{"compound": "Ba-Ag-Sn compound Ba8AgSn2", "space_group": "C2/m", "system": "119Sn Mössbauer spectroscopy", "method": "r2SCAN", "chemical isomer shift of tin relative to SnO2 or CaSnO3 [mm/s]": 1.93, "Mössbauer quadrupole splitting of tin [mm/s]": 0.36, "EFG Vzz (Sn) [×10²¹ V/m²]": -3.92, "EFG asymmetry parameter η at the Sn site": 0.85}
{"compound": "TaNbPd6", "space_group": "Pmm2", "method": "r2SCAN", "interband ε2 averaged over 800–2500 nm": 25}
{"compound": "hafnium telluride HfTe5", "space_group": "Cmcm", "system": "conduction-band electrons", "method": "HSE06 + SOC", "maximum PF/τ at 300 K [×10¹⁰ W/(m K² s)]": 76, "maximum PF/τ at 600 K [×10¹⁰ W/(m K² s)]": 150, "maximum PF/τ at 900 K [×10¹⁰ W/(m K² s)]": 190}
{"compound": "Zn5Cr2N7", "space_group": "Cc", "method": "r2SCAN", "incompressibility [GPa]": 170}